First-principles data

compound & symmetry & system & theory & remark & result \\
\hline
Pb₄Zr₃TiO₁₂ & Pm & p-type carriers & HSE06 with spin–orbit coupling & - & maximum PF/τ at room temperature 8.5 ×10¹⁰ W/(m K² s); maximum PF/τ at 600 K 25 ×10¹⁰ W/(m K² s); maximum PF/τ at 900 K 44 ×10¹⁰ W/(m K² s) \\
beta-CaAlF₅ & - & p-type carriers & r2SCAN with spin–orbit coupling & The holes are so heavy that they may hop rather than move in bands, which the calculation assumes & maximum PF/τ at room temperature 7.7 ×10¹⁰ W/(m K² s); maximum PF/τ at 600 K 7.1 ×10¹⁰ W/(m K² s); maximum PF/τ at 900 K 5.7 ×10¹⁰ W/(m K² s) \\
TiSe3 & P21/m & electrons & r2SCAN with spin–orbit coupling & The undoped crystal's own electrons and holes change the coefficient by 10 μV/K or more up to 10¹⁹ per cm³ at 300 K, up to 10²⁰ at 600 K and up to 10²⁰ at 900 K, and the second set's often at heavier doping and lower temperature too. Those values hang on the gap, and on giving electrons and holes the same relaxation time. r2SCAN usually makes a gap too narrow. HSE06 gives these bands a gap of 0.46 eV & maximum PF/τ at room temperature 33 ×10¹⁰ W/(m K² s); maximum PF/τ at 600 K 82 ×10¹⁰ W/(m K² s); maximum PF/τ at 900 K 130 ×10¹⁰ W/(m K² s) \\
Mg2Si2AsP3 & C2 & electrons & r2SCAN with spin–orbit coupling & - & (S²σ/τ)_max at room temperature subject to abs(S) ≥ 100 μV/K 2.5 ×10¹⁰ W/(m K² s); (S²σ/τ)_max at T = 600 K subject to abs(S) ≥ 100 μV/K 12 ×10¹⁰ W/(m K² s); (S²σ/τ)_max at T = 900 K subject to abs(S) ≥ 100 μV/K 37 ×10¹⁰ W/(m K² s) \\
SrB₂O₄ & Pbcn & electron carriers & HSE06 with spin–orbit coupling & - & maximum PF/τ at room temperature 3.1 ×10¹⁰ W/(m K² s); maximum PF/τ at 600 K 9.0 ×10¹⁰ W/(m K² s); maximum PF/τ at 900 K 15 ×10¹⁰ W/(m K² s) \\
Bi3ScSe6 & P21/m & electrons & r2SCAN with spin–orbit coupling & The undoped crystal's own electrons and holes change the coefficient by 10 μV/K or more up to 10¹⁹ per cm³ at 600 K and up to 10¹⁹ at 900 K, and the second set's often at heavier doping and lower temperature too. Those values hang on the gap, and on giving electrons and holes the same relaxation time. r2SCAN usually makes a gap too narrow. HSE06 gives these bands a gap of 0.56 eV & maximum PF/τ at room temperature 6.9 ×10¹⁰ W/(m K² s); maximum PF/τ at 600 K 11 ×10¹⁰ W/(m K² s); maximum PF/τ at 900 K 12 ×10¹⁰ W/(m K² s) \\
tialite (Al₂TiO₅) & - & electron carriers & HSE06 with spin–orbit coupling & - & (S²σ/τ)_max at room temperature subject to abs(S) ≥ 100 μV/K 6.7 ×10¹⁰ W/(m K² s) \\
ReTe₂ & P-1 & electron carriers & r2SCAN with spin–orbit coupling & The undoped crystal's own electrons and holes change the coefficient by 10 μV/K or more up to 10¹⁹ per cm³ at 600 K and up to 10²⁰ at 900 K, and the second set's often at heavier doping and lower temperature too. Those values, of which some even have their sign reversed, hang on the gap, and on giving electrons and holes the same relaxation time. r2SCAN usually makes a gap too narrow. HSE06 gives these bands a gap of 0.81 eV & maximum PF/τ at room temperature 10 ×10¹⁰ W/(m K² s); maximum PF/τ at 600 K 19 ×10¹⁰ W/(m K² s); maximum PF/τ at 900 K 23 ×10¹⁰ W/(m K² s) \\
CdBeSe₂ & I-42d & p-type carriers & HSE06 with spin–orbit coupling & - & maximum PF/τ at room temperature 7.7 ×10¹⁰ W/(m K² s); maximum PF/τ at 600 K 25 ×10¹⁰ W/(m K² s); maximum PF/τ at 900 K 43 ×10¹⁰ W/(m K² s) \\
Sr₄Ta₂O₉ & P6₃/m & p-type carriers & HSE06 with spin–orbit coupling & The holes are so heavy that they may hop rather than move in bands, which the calculation assumes & maximum PF/τ at room temperature 10 ×10¹⁰ W/(m K² s); maximum PF/τ at 600 K 9.6 ×10¹⁰ W/(m K² s); maximum PF/τ at 900 K 9.4 ×10¹⁰ W/(m K² s) \\
alpha-Na₂S₂ & - & electron carriers & r2SCAN with spin–orbit coupling & The undoped crystal's own electrons and holes change the coefficient by 10 μV/K or more up to 10¹⁸ per cm³ at 900 K, and the second set's often at heavier doping and lower temperature too. Those values hang on the gap, and on giving electrons and holes the same relaxation time. r2SCAN usually makes a gap too narrow. HSE06 gives these bands a gap of 1.89 eV & (S²σ/τ)_max at room temperature subject to abs(S) ≥ 100 μV/K 22 ×10¹⁰ W/(m K² s) \\
Ca₅Si₂N₆ & C2/c & p-type carriers & r2SCAN with spin–orbit coupling & - & maximum PF/τ at room temperature 7.0 ×10¹⁰ W/(m K² s); maximum PF/τ at 600 K 15 ×10¹⁰ W/(m K² s); maximum PF/τ at 900 K 20 ×10¹⁰ W/(m K² s) \\